First-principles data

* Ta4AlC3 (P63/mmc): LAK bulk modulus B0 246 GPa; vs experiment: bulk modulus 261 GPa (high-pressure X-ray diffraction)
* CaTi2O4 (Pnma): r2SCAN+U conduction-band effective mass 3.40 m₀